When hexagonal molybdenum telluride (MoTe2) (space group P-6m2) is calculated with r²SCAN (remark: signs depend on the cell's orientation), the second-harmonic coefficient (d22) is -8.44 pm/V. When CaBi4S7 (space group Cm) is calculated with r²SCAN (remark: signs depend on the cell's orientation), the second-harmonic coefficient (d12) is -38.3 pm/V, the second-harmonic coefficient (d32) is 29.7 pm/V, the second-harmonic coefficient (d13) is -29.0 pm/V, the second-harmonic coefficient (d11) is -26.1 pm/V, the second-harmonic coefficient (d31) is 22.4 pm/V and the second-harmonic coefficient (d33) is 9.64 pm/V. When orthorhombic NaZnSiO3(OH) (space group P212121) is calculated with r²SCAN (remark: signs depend on the cell's orientation), the second-harmonic coefficient (d14) is -0.09 pm/V. When triclinic BaAg2SiSeS3 (space group P1) is calculated with r²SCAN (remark: signs depend on the cell's orientation), the second-harmonic coefficient (d33) is 1.28 pm/V, the second-harmonic coefficient (d16) is -0.57 pm/V, the second-harmonic coefficient (d32) is -0.53 pm/V and the second-harmonic coefficient (d14) is -0.35 pm/V. We ran r²SCAN on triclinic BaAlSi5O2N7 (space group P1) (remark: signs depend on the cell's orientation) and found that its second-harmonic coefficient (d16) is 1.63 pm/V, its second-harmonic coefficient (d22) is -1.59 pm/V, its second-harmonic coefficient (d31) is -1.49 pm/V, its second-harmonic coefficient (d23) is 1.17 pm/V, its second-harmonic coefficient (d11) is 1.10 pm/V and its second-harmonic coefficient (d33) is 0.96 pm/V. When monoclinic Ag2CdSiSe2S2 (space group C2) is calculated with r²SCAN (remark: signs depend on the cell's orientation), the second-harmonic coefficient (d23) is -11.6 pm/V, the second-harmonic coefficient (d14) is -9.68 pm/V, the second-harmonic coefficient (d22) is -4.63 pm/V and the second-harmonic coefficient (d16) is 1.09 pm/V. We ran r²SCAN on wurtzite BP (remark: signs depend on the cell's orientation) and found that its second-harmonic coefficient (d33) is -5.11 pm/V and its second-harmonic coefficient (d31) is 4.51 pm/V. When Sb4Se3S3 (space group Pmc21) is calculated with r²SCAN (remark: signs depend on the cell's orientation), the second-harmonic coefficient (d32) is -14.4 pm/V, the second-harmonic coefficient (d33) is -11.8 pm/V and the second-harmonic coefficient (d31) is 1.72 pm/V.